Calculations on Ca1 I4 Li4 Se1 (P3m1) with r²SCAN yield a unit cell volume of 313.3 Å³ and a number of atoms in the cell of 10.

With PET-OMat-S (machine-learned potential), we obtain for Ge4 Hf1 Si2 Ta2 (P2) a cell volume V (Z = 1) of 146.8 Å³.

With PET-OMat-S (machine-learned potential), we obtain for Au1 Bi1 Ge1 (P3m1) (remark: doubtful: it relaxed to a cell whose proportions differ from the given one's by over 8%) a unit-cell volume of 73.11 Å³ and a number of formula units Z of 1.

Calculations on Li1 Mn1 Te2 (P3121) with r²SCAN yield a unit cell volume of 575.3 Å³ and a number of formula units Z of 6.

With r²SCAN, we obtain for ordered BeSe0.5S0.5 (P-4m2) a unit cell volume of 63.08 Å³ and a number of atoms in the cell of 4.

Calculations on Mo2 N1 Ta1 (Cmmm) with HSE yield a unit-cell volume (Z = 2) of 109.3 Å³.

With r²SCAN, we obtain for tetragonal SrTiO3 (I4/mcm) a unit cell volume (Z = 4) of 238.3 Å³ and a volume per atom of 11.92 Å³.

Calculations on B4 Mg1 Nb1 (Immm) with r²SCAN yield a unit cell volume of 111.1 Å³ and a number of atoms in the cell of 12.

With r2SCAN+rVV10, we obtain for Re1 Te4 W1 (P-6m2) a unit cell volume of 157.2 Å³, a number of atoms in the cell of 6 and a volume per atom of 26.19 Å³.

Calculations on As2 B9 Na1 P8 (C222) with GGA-PBEsol yield a cell volume (80 atoms) of 1026 Å³.

With PET-OMat-S (machine-learned potential), we obtain for RbCuC2 (P4/mmm) a unit cell volume of 102.5 Å³ and a number of atoms in the cell of 4.

With BEEF-vdW, we obtain for Y3Ru4Sb (R-3m) a volume of the unit cell (hexagonal axes, 24 atoms) of 456.0 Å³.

Calculations on cobalt diphosphide (P21/c) with r2SCAN0 yield a unit cell volume of 151.1 Å³ and a number of formula units Z of 4.

With CHGNet 0.3.0 (machine-learned potential), we obtain for Ga2 Mg1 S2 Se2 (C2) a volume of the unit cell (Z = 2) of 346.4 Å³.

Calculations on ordered Cd0.25Zn0.75Se0.75Te0.25 (Pmm2) with PET-OMat-S (machine-learned potential) yield a volume of the conventional unit cell (8 atoms) of 212.7 Å³.

Calculations on Mg1 Pb1 Se2 (C2/m) with GGA-PBEsol yield a volume of the unit cell (16 atoms) of 390.7 Å³.

With r²SCAN, we obtain for Cd2 Hg1 Se3 (I4/mmm) a unit cell volume (Z = 2) of 280.1 Å³.

Calculations on Mn1 Pb4 Se2 Te3 (I4mm) with GGA-PBEsol (remark: not the ground state) yield a cell volume V of 591.4 Å³ and a number of formula units Z of 2.

Calculations on CdIn4P4Se (R3m) with r2SCAN-L yield a unit-cell volume (hexagonal axes, Z = 3) of 795.5 Å³ and a volume per atom of 26.52 Å³.

Calculations on Fe1 Mn1 Ta1 (Imma) with r²SCAN yield a unit cell volume (12 atoms) of 151.6 Å³ and a volume per atom of 12.64 Å³.

Calculations on Na2VP2O8 (P4bm) with PBE+U yield a conventional cell volume (26 atoms) of 350.5 Å³.

Calculations on As1 Cs1 K2 O4 (I-42m) with r2SCAN+D4 yield a unit cell volume of 318.6 Å³ and a number of atoms in the cell of 16.

Calculations on Al1 Ga1 N2 (P3m1) with DFT-LDA yield a unit cell volume of 42.81 Å³ and a number of formula units Z of 1.

Calculations on B2 CeMg with GGA-PBE yield a conventional cell volume (Z = 1) of 56.95 Å³.

Calculations on Ba2 Ca1 Sr1 (F-43m) with GGA-PBEsol yield a unit cell volume of 821.4 Å³ and a number of formula units Z of 4.

With r2SCAN+D3, we obtain for indium(III) telluride (Imm2) a unit cell volume (10 atoms) of 362.1 Å³ and a volume per atom of 36.21 Å³.

Calculations on Pb5Ta2O8I4 (P1) with r²SCAN yield a cell volume of 444.0 Å³, a number of atoms in the cell of 19 and a volume per atom of 23.37 Å³.

With GGA-PBEsol, we obtain for Sr2CrTiO6 (Fm-3m) a unit-cell volume (Z = 4) of 453.9 Å³.

Calculations on InGaBi2 (Fdd2) with GGA-PBEsol yield a unit cell volume of 1104 Å³ and a number of formula units Z of 8.

With rev-vdW-DF2, we obtain for P3 S6 Sb1 (Pmc21) a unit cell volume of 424.7 Å³, a number of atoms in the cell of 20 and a volume per atom of 21.24 Å³.

With GGA-PBEsol, we obtain for Al4 Ga1 P5 (I-4) a unit cell volume of 408.0 Å³ and a number of formula units Z of 2.

With r²SCAN, we obtain for Ba2 Cu1 Pd1 (R3m) a cell volume (hexagonal axes) of 447.0 Å³ and a number of atoms in the cell of 12.